First-principles data

Calculations on SnNiSc2 (P2_1/m, monoclinic) with DFT (r2SCAN) yield an E_hull of 66 meV atom⁻¹, an atomisation energy per atom of 4.58 eV per atom, a N(E_F) of 0.35 per eV per atom, a bare electronic specific heat coefficient γ of 3.32 mJ/(mol K²), a density of 5.67 g/cm3 and a DFT+SOC formation energy of -0.592 eV per atom.
With DFT (r2SCAN), we obtain for CaLa3O4Se3 (Amm2) an E_hull of 43 meV atom⁻¹, an atomisation energy per atom of 5.88 eV per atom, a N(E_F) of 0.13 per eV per atom, a bare electronic specific heat coefficient γ of 3.5 mJ/(mol K²) and a density of 5.48 g/cm3.
With DFT (r2SCAN), we obtain for NbV2 (P63/mmc) an E_hull of 0.0 meV atom⁻¹, an atomisation energy per atom of 5.32 eV per atom, a N(E_F) of 0.84 per eV per atom, a bare electronic specific heat coefficient γ of 5.94 mJ/(mol K²) and a density of 7.15 g/cm3.
With DFT (r2SCAN), we obtain for Cu4Sc3Ge2Si2 (Immm, orthorhombic) an E_hull of 0.0 meV atom⁻¹, an atomisation energy per atom of 4.72 eV per atom, a N(E_F) of 0.18 per eV per atom, a bare electronic specific heat coefficient γ of 4.6 mJ/(mol K²) and a density of 5.84 g/cm3.
With DFT (r2SCAN), we obtain for Y8GeP3S4 (R-3m, rhombohedral) an E_hull of 7 meV atom⁻¹, an atomisation energy per atom of 5.71 eV per atom, a N(E_F) of 0.29 per eV per atom, a bare electronic specific heat coefficient γ of 10.7 mJ/(mol K²) and a density of 4.65 g/cm3.
With DFT (r2SCAN), we obtain for FeHfB3 (Cmcm, orthorhombic) an E_hull of 102 meV atom⁻¹, an atomisation energy per atom of 6.57 eV per atom, a N(E_F) of 0.21 per eV per atom, a bare electronic specific heat coefficient γ of 2.40 mJ/(mol K²), a density of 9.49 g/cm3 and a DFT+SOC formation energy of -0.646 eV per atom.
Calculations on NiTi4S8 (R-3m) with DFT (r2SCAN) yield an E_hull of 67 meV atom⁻¹, an atomisation energy per atom of 4.97 eV per atom, a N(E_F) of 0.47 per eV per atom, a bare electronic specific heat coefficient γ of 14.3 mJ/(mol K²) and a density of 3.51 g/cm3.
With DFT (r2SCAN), we obtain for Mo2NbTi6 (P-3m1, trigonal) an E_hull of 69 meV atom⁻¹, an atomisation energy per atom of 5.08 eV per atom, a N(E_F) of 1.01 per eV per atom, a bare electronic specific heat coefficient γ of 21.33 mJ/(mol K²) and a density of 6.31 g/cm3.
With r²SCAN+rVV10, we obtain for Ba6SbTe2Br3 (C2/m, monoclinic) an E_hull of 10 meV atom⁻¹, an atomisation energy per atom of 4.08 eV per atom, a N(E_F) of 0.36 per eV per atom, a bare electronic specific heat coefficient γ of 10.3 mJ/(mol K²), a density of 5.03 g/cm3 and a DFT+SOC formation energy of -1.944 eV per atom.
With DFT (r2SCAN), we obtain for Au8Ag2Y (C2/m, monoclinic) an E_hull of 19 meV atom⁻¹, an atomisation energy per atom of 3.68 eV per atom, a N(E_F) of 0.27 per eV per atom, a bare electronic specific heat coefficient γ of 6.9 mJ/(mol K²), a density of 15.53 g/cm3 and a DFT+SOC formation energy of -0.297 eV per atom.
With DFT (r2SCAN), we obtain for Zn5RhZr6 (Immm, orthorhombic) an E_hull of 44 meV atom⁻¹, an atomisation energy per atom of 4.28 eV per atom, a N(E_F) of 0.60 per eV per atom, a bare electronic specific heat coefficient γ of 17.0 mJ/(mol K²) and a density of 7.41 g/cm3.
Calculations on ZnCuIrBa (R3m, rhombohedral) with DFT (r2SCAN) yield an E_hull of 37 meV atom⁻¹, an atomisation energy per atom of 3.87 eV per atom, a N(E_F) of 0.50 per eV per atom, a bare electronic specific heat coefficient γ of 4.76 mJ/(mol K²), a density of 8.37 g/cm3 and a DFT+SOC formation energy of -0.224 eV per atom.
Calculations on CaYPdZn (Amm2) with DFT (r2SCAN) yield an E_hull of 48 meV atom⁻¹, an atomisation energy per atom of 3.50 eV per atom, a N(E_F) of 0.65 per eV per atom, a bare electronic specific heat coefficient γ of 6.12 mJ/(mol K²) and a density of 5.28 g/cm3.
With DFT (r2SCAN), we obtain for ZnNi7Sb2 (I4/mmm, tetragonal) an E_hull of 97 meV atom⁻¹, an atomisation energy per atom of 3.97 eV per atom, a N(E_F) of 0.71 per eV per atom, a bare electronic specific heat coefficient γ of 16.6 mJ/(mol K²), a density of 8.74 g/cm3 and a DFT+SOC formation energy of -0.054 eV per atom.
Calculations on InRuCa2N (P4/mmm, tetragonal) with DFT (r2SCAN) yield an E_hull of 83 meV atom⁻¹, an atomisation energy per atom of 4.12 eV per atom, a N(E_F) of 0.26 per eV per atom, a bare electronic specific heat coefficient γ of 3.05 mJ/(mol K²) and a density of 5.27 g/cm3.
With DFT (r2SCAN), we obtain for Pd2Y5Er2Te2 (Imm2, orthorhombic) an E_hull of 0.0 meV atom⁻¹, a N(E_F) of 0.71 per eV per atom, a bare electronic specific heat coefficient γ of 18.4 mJ/(mol K²), a density of 6.92 g/cm3 and a net magnetic moment excluding 4f moments of 0.77 μB per formula unit.